Within r²SCAN, cubic BaZrO3 (Pm-3m) is found to have a cell volume V of 74.42 Å³ and a number of atoms in the cell of 5.
Hg4BeTe5 (I-4) was studied in r2SCAN+rVV10, where its cell volume V equals 633.8 Å³ and its number of formula units Z equals 2.
Pb2C (I-4m2) was studied in GGA-PBEsol, where its cell volume V equals 292.9 Å³, its number of formula units Z equals 4 and its volume per atom equals 24.41 Å³.
intermetallic VW2 (Fmmm) was studied in GGA-PBEsol, where its cell volume V equals 178.2 Å³ and its number of atoms in the cell equals 12.
Mn5Co3Si2 (I41md) was studied in r2SCAN+rVV10, where its cell volume V equals 476.4 Å³ and its number of formula units Z equals 4.
the barium magnesium oxide Ba3MgO4 (P63/mmc) was studied in rigid-ion Morse (force field), where its cell volume V (Z = 2) equals 304.2 Å³.
Within r2SCAN+rVV10, Pd6Ge2Te (P-62m) is found to have a cell volume V of 286.4 Å³ and a number of formula units Z of 2.
Within PW91, the palladium nickel silicide Pd3NiSi8 (Cmmm) is found to have a cell volume V of 383.5 Å³, a number of atoms in the cell of 24 and a volume per atom of 15.98 Å³.
Within LDA, BaSrLiRuO6 (F-43m) is found to have a cell volume V (Z = 4) of 471.3 Å³.
intermetallic LiCa2Pd6 (Fm-3m) was studied in r²SCAN, where its cell volume V equals 612.7 Å³ and its number of formula units Z equals 4.
CrVO4-type thallium(III) phosphate was studied in r²SCAN, where its cell volume V (Z = 4) equals 314.6 Å³.
Within vdW-DF3-opt1, the lithium aluminum hydride Li2AlH5 (P4/mmm) is found to have a cell volume V of 79.58 Å³ and a number of formula units Z of 1.
Na3AgCl3Br (Pm-3m) was studied in PET-MAD-S 1.6 (machine-learned potential), where its cell volume V equals 183.2 Å³ and its number of atoms in the cell equals 8.
orthorhombic CHN was studied in rVV10 (remark: doubtful: two programs disagree under rVV10), where its cell volume V (Z = 2) equals 75.71 Å³.
intermetallic Sc2RuNi (Fm-3m) was studied in LDA, where its cell volume V (Z = 4) equals 240.0 Å³.
the strontium zinc nitride SrZn2N2 (P-3m1) was studied in r²SCAN, where its cell volume V equals 67.06 Å³ and its number of atoms in the cell equals 5.
Within r2SCAN+rVV10, the silver mercury aluminum selenide AgHg2AlSe4 (I-42m) is found to have a cell volume V (Z = 2) of 424.8 Å³.
HfSiCSn (P3m1) was studied in PET-OMat-S (machine-learned potential) (remark: doubtful: the cell's symmetry or starting geometry may have kept it from a lower structure), where its cell volume V (4 atoms) equals 75.43 Å³.
the hafnium zirconium nitride HfZrN2 (C2/m) was studied in GGA-PBE, where its cell volume V equals 191.1 Å³, its number of atoms in the cell equals 16 and its volume per atom equals 11.95 Å³.
Ca11Zn4Fe2As12 (C2/m) was studied in GGA-PBE, where its cell volume V equals 1337 Å³, its number of atoms in the cell equals 58 and its volume per atom equals 23.05 Å³.
Within r²SCAN, the titanium manganese oxide TiMnO4 (I-4m2) is found to have a cell volume V of 130.6 Å³ and a number of formula units Z of 2.
Within HSE, HfZr2Pd (P4/mmm) is found to have a cell volume V of 82.11 Å³ and a number of atoms in the cell of 4.
Within r2SCAN+rVV10, GeSb2Se4 (R-3m) is found to have a cell volume V (hexagonal axes) of 539.4 Å³ and a number of formula units Z of 3.
Within mBEEF, Fr5HBr4 (I4/m) is found to have a cell volume V of 1013 Å³ and a number of atoms in the cell of 20.